First-principles data

- CdPSeS₂ [C2/m]: rev-vdW-DF2 density ρ 4.06 g/cm3
- K2Te [Fm-3m], -2% biaxial strain in the (001) plane: PBEsol density ρ 2.656 g/cm3, average distance from each atom to its closest neighbor 3.471 Å, shortest Te–neighbor distance in the first coordination shell 3.471 Å, longest Te bond length in the first coordination shell 3.471 Å, out-of-plane strain normal to (001) 1.617 %; vs observed: unstrained K2Te (fluorite, Fm-3m): density = 2.52 g/cm³ (pycnometric)
- Sr₄MnO₅ [P3m1]: r2SCAN+U density ρ 4.86 g/cm3
- LaNi₃B₂ [P6/mmm]: r2SCAN density ρ 7.94 g/cm3, E_coh 5.36 eV per atom, DOS at EF 0.794 per eV per atom
- Sr₂Ta₃O₉ [P4/mbm]: r2SCAN density ρ 7.58 g/cm3, E_hull (compound itself excluded from the hull) 26 meV per atom, E_coh 7.03 eV per atom, DOS at EF 0.24 per eV per atom
- LaAu₂Al₂ [P4/nmm]: r2SCAN density ρ 9.37 g/cm3, E_coh 4.42 eV per atom, DOS at EF 0.54 per eV per atom
- CsPdMoF6 [Imma]: r2SCAN+U density ρ 4.61 g/cm3, E_hull (compound itself excluded from the hull) 123 meV per atom
- Ba(BF4)2 [C2/m]: r2SCAN+rVV10 density ρ 3.83 g/cm3, E_hull (compound itself excluded from the hull) -91 meV per atom, E_coh 5.53 eV per atom
- Ca₂MgPd₂ [Immm]: r2SCAN density ρ 4.65 g/cm3, E_hull (compound itself excluded from the hull) -12 meV per atom, E_coh 3.47 eV per atom, DOS at EF 0.41 per eV per atom
- rock-salt CaSe, uniaxially strained by +1% along [001]: PBEsol density ρ 3.896 g/cm3, average distance from each atom to its closest neighbor 2.927 Å, shortest Se–neighbor distance in the first coordination shell 2.927 Å, longest Se bond length in the first coordination shell 2.961 Å, average lateral strain -0.135 %; vs observed: unstrained CaSe (Fm-3m): density = 3.8 g/cm³
- CsLuZnS₃ [Cmcm]: r2SCAN density ρ 4.90 g/cm3, E_hull (compound itself excluded from the hull) -31 meV per atom, E_coh 4.31 eV per atom
- Li₂WTcO₆ [R3]: r2SCAN+U density ρ 6.44 g/cm3, E_hull (compound itself excluded from the hull) 35 meV per atom
- La₂MgTiAl₂ [C2/m]: r2SCAN density ρ 4.59 g/cm3, E_hull (compound itself excluded from the hull) 93 meV per atom, E_coh 3.84 eV per atom, DOS at EF 0.60 per eV per atom
- KCu₂NbS₄ [Ama2]: r2SCAN density ρ 3.41 g/cm3, E_hull (compound itself excluded from the hull) -8 meV per atom, E_coh 4.36 eV per atom
- BaGe₃ [P6₃/mmc]: PBEsol density ρ 6.00 g/cm3, DOS at EF 0.34 per eV per atom
- ThAg2As2 [P-3m1]: r2SCAN density ρ 8.69 g/cm3, E_hull (compound itself excluded from the hull) 21 meV per atom, E_coh 4.20 eV per atom
- Ba₂HfSbO₆ [Cmmm]: r2SCAN density ρ 7.46 g/cm3, E_hull (compound itself excluded from the hull) 67 meV per atom, E_coh 5.91 eV per atom
- Gd₃NCl₆ [Cm]: r2SCAN+rVV10 density ρ 5.26 g/cm3, E_hull (compound itself excluded from the hull) 72 meV per atom, E_coh 5.05 eV per atom
- Li₂RhCd [F-43m]: r2SCAN density ρ 6.22 g/cm3, E_coh 2.62 eV per atom, DOS at EF 0.24 per eV per atom
- Cs₂Os₂O₉ [Cm]: r2SCAN density ρ 4.14 g/cm3, E_coh 4.63 eV per atom
- KGaF₄ [P2₁/m]: r2SCAN+rVV10 density ρ 3.61 g/cm3, E_coh 4.31 eV per atom
- ScAlN2 [P3m1]: PBEsol density ρ 3.396 g/cm3, average distance from each atom to its closest neighbor 1.939 Å, lattice parameter along the a axis 3.326 Å, c 5.102 Å, ⟨dNN⟩ (Sc site, 4-fold coordination) 2.045 Å
- Pb₃ZnSnGe₄O₁₄ [C2]: PBEsol density ρ 6.80 g/cm3
- MgNi₂O₅ [P-1]: r2SCAN+U density ρ 4.68 g/cm3
- YSeBr [Pmmn]: r2SCAN+D4 density ρ 4.40 g/cm3, E_hull (compound itself excluded from the hull) -8 meV per atom
- BaCd₂P₂ [P-3m1]: r2SCAN+rVV10 density ρ 5.56 g/cm3, E_hull (compound itself excluded from the hull) -85 meV per atom, E_coh 3.15 eV per atom
- Ni₂RhAl₃ [P4/mmm]: r2SCAN density ρ 6.80 g/cm3, E_hull (compound itself excluded from the hull) 16 meV per atom, E_coh 5.08 eV per atom, DOS at EF 0.37 per eV per atom
- BiThUN₂ [P4/nmm]: r2SCAN density ρ 10.92 g/cm3, E_coh 6.21 eV per atom, DOS at EF 0.50 per eV per atom
- Ti2TcB4 [Imm2]: r2SCAN density ρ 6.04 g/cm3, E_hull (compound itself excluded from the hull) 44 meV per atom, E_coh 6.67 eV per atom, DOS at EF 0.31 per eV per atom
- Hg₃OCl [P-1]: r2SCAN+rVV10 density ρ 9.31 g/cm3, E_coh 1.65 eV per atom; vs observed: Hg3OCl (poyarkovite, C2/c): density = 9.88 g/cm³ (X-ray density)
- ZrNb₄ [P4/nmm]: r2SCAN+rVV10 density ρ 8.15 g/cm3, E_coh 6.58 eV per atom, DOS at EF 1.398 per eV per atom
- chalcopyrite CuBSe₂ [I-42d]: r2SCAN density ρ 5.71 g/cm3, E_hull (compound itself excluded from the hull) 37 meV per atom, E_coh 3.97 eV per atom